First-principles data

## As₂Pt₂Yb (space group Fmmm)
HSE06 results
remark: doubtful: it includes the strain energy of another functional's geometry
formation energy per atom: -0.77 eV atom⁻¹

## F₆HgKLiRb (space group P4₂/mmc)
PBEsol results
formation energy per atom: -2.18 eV atom⁻¹

## Ho₂Sb₄Zn (space group P4̄m2)
r²SCAN+rVV10 results
formation energy per atom: -0.78 eV atom⁻¹

## Co₂CuTi₃ (space group P3̄m1)
LAK results
remark: doubtful: it includes the strain energy of another functional's geometry
formation energy per atom: -0.24 eV atom⁻¹

## CsK3H4O4 (space group P1)
r2SCAN results
formation energy per atom: -1.41 eV atom⁻¹

## Br₅CaK₂Na (space group Cmc2₁)
r²SCAN+rVV10 results
formation energy per atom: -2.03 eV atom⁻¹

## SbSc₂Te (space group P4/mmm)
PBEsol results
formation energy per atom: -1.10 eV atom⁻¹

## Cs₃PmPr₂S₆ (space group C2/m)
r²SCAN+rVV10 results
formation energy per atom: -2.13 eV atom⁻¹

## LuSiTi (space group P4/nmm)
r2SCAN results
formation energy per atom: -0.73 eV atom⁻¹

## CrMnO₈Sb₂ (space group Cmmm)
r2SCAN results
formation energy per atom: -1.90 eV atom⁻¹

## CsRbTiO3 (space group C2/c)
r2SCAN results
formation energy per atom: -2.58 eV atom⁻¹

## BaCuDy₂O₅ (space group Pnma)
r²SCAN+U results
formation energy per atom: -3.10 eV atom⁻¹

## Cu₂In₂Sr (space group I4/mmm)
PET-OMat-S (machine-learned potential) results
formation energy per atom: -0.20 eV atom⁻¹

## Ag₃AuIn₂ (space group Pm)
r2SCAN results
formation energy per atom: -0.06 eV atom⁻¹

## Au₄BiMg₅ (space group P4/mmm)
r2SCAN results
formation energy per atom: -0.50 eV atom⁻¹

## Au₂CaZn₆ (space group P4/mmm)
r2SCAN results
formation energy per atom: -0.29 eV atom⁻¹

## Ni2CoSi (space group F-43m)
MACE-MPA-0 (machine-learned potential) results
formation energy per atom: -0.33 eV atom⁻¹

## GaSb₃Te₄Y₈ (space group R3̄m)
MACE-MPA-0 (machine-learned potential) results
formation energy per atom: -1.24 eV atom⁻¹

## Bi₂O₇Pt₂ (space group Fd3̄m)
r2SCAN results
formation energy per atom: -0.98 eV atom⁻¹

## AlHf₅Mn₄ (space group P4/mmm)
r2SCAN results
formation energy per atom: -0.10 eV atom⁻¹

## Al₃AsIn₄Sb₆ (space group R3m)
PBEsol results
formation energy per atom: -0.08 eV atom⁻¹

## C₄H₆ClN₃O₄ (space group P2₁/c)
r²SCAN+rVV10 results
formation energy per atom: -0.18 eV atom⁻¹

## HfMn₄Sc (space group F4̄3m)
r2SCAN results
formation energy per atom: -0.13 eV atom⁻¹

## BiNa₂SbSe₄ (space group P2/m)
MACE-MPA-0 (machine-learned potential) results
formation energy per atom: -0.70 eV atom⁻¹

## rock-salt AgF (space group Fm-3m)
r2SCAN results
formation energy per atom: -1.14 eV atom⁻¹
experiment: formation enthalpy -204.6 kJ/mol (298 K)

## B₁₂Ca (space group Fm3̄m)
r2SCAN results
formation energy per atom: -0.14 eV atom⁻¹

## F₆RbTl₂W (space group C2/m)
r²SCAN+U results
formation energy per atom: -2.41 eV atom⁻¹

## C₁₃H₁₀CrO₅S (space group P1̄)
r²SCAN+rVV10 results
formation energy per atom: -0.27 eV atom⁻¹

## Hf₅S (space group C2/m)
PBEsol results
formation energy per atom: -0.31 eV atom⁻¹

## Bi₂GeO₅ (space group Cmc2₁)
LDA results
remark: doubtful: it includes the strain energy of another functional's geometry
formation energy per atom: -1.69 eV atom⁻¹

## Sc2AsTe (space group R-3m)
r2SCAN results
formation energy per atom: -1.51 eV atom⁻¹

## Tutton salt K₂Co(SeO₄)₂·6H₂O
r²SCAN+U results
formation energy per atom: -1.22 eV atom⁻¹